formula & space group & system & theory & remark & result & observed \\
\hline
RbLi2OsCl8 & P-1, #2 & - & r2SCAN+rVV10 & - & sizes of spin moments (with spin-orbit coupling, Os) 1.50 μB & - \\
GaAlO$_2$ & R$\bar{3}$m & negative charge carriers (e⁻) & r2SCAN with spin–orbit coupling & The undoped crystal's own electrons and holes change the coefficient by 10 μV/K or more up to 10²⁰ per cm³ at 300 K, up to 10²⁰ at 600 K and up to 10²⁰ at 900 K, and the second set's often at heavier doping and lower temperature too. Those values, of which some even have their sign reversed, hang on the overlap, and on giving electrons and holes the same relaxation time. r2SCAN can close a real gap. HSE06 gives these bands a gap of 0.08 eV & Seebeck coefficient at 300 K (doping 1e+18 per cm³) 71 μV/K; Seebeck coefficient at 300 K (doping 1e+19 per cm³) 61 μV/K; Seebeck coefficient at 300 K (doping 1e+20 per cm³) -73 μV/K; Seebeck coefficient at 300 K (doping 1e+21 per cm³) -46 μV/K & - \\
triclinic dimagnesium diborate & - & - & r2SCAN & - & electronic permittivity 2.69; ionic permittivity 4.00; refractive index 1.64; birefringence 0.077; reflectance below the gap 0.059; electronic polarisability 7.33 Å³ per formula unit & Mg2B2O5 (suanite, P21/c): refractive index 1.639 (at 589 nm, biaxial crystal) \\
NaAu$_2$O$_4$ & I4$_1$/a & - & r2SCAN & - & magnetic moment 0.14 μB/atom & - \\
HfZr$_3$O$_8$ & I$\bar{4}$2m & Al substituting for Hf & HSE06 & further charges may be stable & transition level above valence band (+3/+1) 1.03 eV; transition level below conduction band (+3/+1) 4.81 eV; transition level above valence band (+1/-1) 1.51 eV; transition level below conduction band (+1/-1) 4.33 eV & - \\
(10$\bar{1}$1)-oriented Sc$_3$ZrAl$_8$ surface & R3m & top layer Sc, then 3 Al, Sc, Al and Zr & r2SCAN & - & work function 3.78 eV & - \\
AgIn$_4$F$_{12}$ & I4/mmm & - & r2SCAN & - & computed band gap 0.00 eV & - \\
Fe$_4$NiInGa & Cm & - & r2SCAN & - & density of states within about 0.4 eV of the Fermi level 0.553 states/eV per atom; spin polarisation near the Fermi level -36.07 %; largest spin moment on one atom 2.757 μB; energy of mixing from Fe4NiGa2 and Fe4NiIn2 in the R-3m structure 16.39 meV/atom & - \\
Ar (100) (Fm$\bar{3}$m) on top of CaPtF$_6$ (10$\bar{1}$1) (R$\bar{3}$) & - & - & r2SCAN+rVV10 & - & work of separation 0.109 J/m²; shortest distance across 3.07 Å; interface dipole -0.208 eV & - \\
Li$_3$Tl$_3$VCl$_8$ & R$\bar{3}$m & - & r2SCAN+U+rVV10 & - & site moments (V) 2.52 μB & - \\
Na$_3$HgF$_7$ & Cm & - & HSE06 & - & computed band gap 0.87 eV & - \\
KBa2NpO5 & Immm & - & r2SCAN+U & - & energy above hull 43 meV/atom; density 5.94 g/cm³ & - \\
Sr$_2$ZrGeO$_6$ & Fm$\bar{3}$m & - & r2SCAN & - & shear modulus 109 GPa; Young's modulus 272 GPa; Poisson ratio 0.25; density 5.81 g/cm³; hydrostatic bulk modulus 184 GPa; universal anisotropy index 0.01 & - \\
Sr$_3$InAlSn$_2$ & Imm2 & - & r2SCAN & - & states at the Fermi level per eV per atom of its element (Sr 4d) 0.34; states at the Fermi level per eV per atom of its element (In 5s) 0.044; states at the Fermi level per eV per atom of its element (In 5p) 0.22; states at the Fermi level per eV per atom of its element (Al 3p) 0.22; states at the Fermi level per eV per atom of its element (Sn 5s) 0.002; states at the Fermi level per eV per atom of its element (Sn 5p) 0.16 & - \\
Ni6Cu5Zn & Immm & - & r2SCAN & - & field gradient Vzz (Zn) -1.22 ×10²¹ V/m²; field gradient's asymmetry (Zn) 0.01; quadrupole coupling size (Zn) 3.60 MHz; highest NQR line (Zn) 1.08 MHz & - \\
CsKPdC2 & P3m1 & - & HSE06 & - & computed smallest direct gap 2.507 eV & - \\